Calculated properties

formula; symmetry; case; theory; remark; result
Ni2V4O9; P-3c1, trigonal; -; HSE06 hybrid DFT; -; theoretical band gap 1.37 eV
Cs2Zr(BO3)2; R-3m, rhombohedral; -; r²SCAN+rVV10; -; "shear modulus 38.1 GPa; Young's modulus 94.2 GPa; Poisson ratio 0.24; density 4.67 g/cm³; hydrostatic bulk modulus 37.5 GPa; universal anisotropy index 4.2"
ScTc2O8Cl; P-3m1, trigonal; -; r²SCAN shifted to the HSE06 gap; -; "refractive index at 589 nm (across c) 2.29; refractive index at 589 nm (along c) 2.27"
Ag5SnSe5; C2/m, monoclinic; -; r2SCAN meta-GGA; -; "interband ε2 (3 eV) 8.7; interband ε2 (5 eV) 8.3"
ordered In0.6Ga0.2Al0.2Sb; Imm2, orthorhombic; -; HSE06 hybrid DFT; -; theoretical band gap 0.59 eV
C10H16N10OS2; P-1, triclinic; -; r²SCAN+rVV10; -; "mean Bader basin volume (C) 8.8 Å³; mean Bader basin volume (H) 4.1 Å³; mean Bader basin volume (O) 19.4 Å³; mean Bader basin volume (N) 14.6 Å³; mean Bader basin volume (S) 30.4 Å³"
SrPt3P; C2/m, monoclinic; La on the Sr site, 1-in-6 replacement; r2SCAN meta-GGA; doubtful: the cells may differ in a second way, such as a distortion that only some of them made, so their differences needn't come from the stated change; substitution energy -1.19 eV
GaAlBAs3; Cm, monoclinic; -; HSE06 hybrid DFT; -; formation energy -0.28 eV/atom
CdTiSO6; P-31c, trigonal; -; PBEsol+DMFT; -; "largest lasting moment of a d shell in the paramagnet 0.000 μB; largest instantaneous moment of a d shell 1.147 μB"
BiInS; C2/m, monoclinic; -; HSE06+SOC; -; "undoped conductivity over relaxation time (best conducting, 300 K) 0.0014 ×10¹⁸ per Ω m s; undoped conductivity over relaxation time (best conducting, 600 K) 0.21 ×10¹⁸ per Ω m s; undoped conductivity over relaxation time (best conducting, 900 K) 1.4 ×10¹⁸ per Ω m s; undoped conductivity over relaxation time (second, 300 K) 0.00080 ×10¹⁸ per Ω m s; undoped conductivity over relaxation time (second, 600 K) 0.11 ×10¹⁸ per Ω m s; undoped conductivity over relaxation time (second, 900 K) 0.69 ×10¹⁸ per Ω m s"
Sc2Rh5InSi2; P4/mbm; -; r2SCAN meta-GGA; -; volume 15.6 Å³/atom
Li24BeZn7P4; P3m1; (0001) surface; r2SCAN meta-GGA; -; surface energy 0.59 J/m2
AgMgAlCl6; P-31c, trigonal; -; r2SCAN meta-GGA; -; "energy above hull 29 meV/atom; cohesive energy 3.42 eV/atom; density 3.09 g/cm³"
CdIn4Sb4Se; R3m, rhombohedral; F at an interstitial site; a hydrogen-like model (on r²SCAN+rVV10's band mass); a hydrogen-like estimate; "defect's acceptor level, above the valence-band top 0.03 eV; defect's deepest level, from the nearer band edge 0.03 eV"
HgTi2I6; C2/m, monoclinic; -; r²SCAN+U+rVV10; -; volume 42.0 Å³/atom
ordered Al0.75Ga0.25O; P1, triclinic; ε_[001] = +2.4%, uniaxial; DFT (PBEsol); -; static dielectric constant 7.4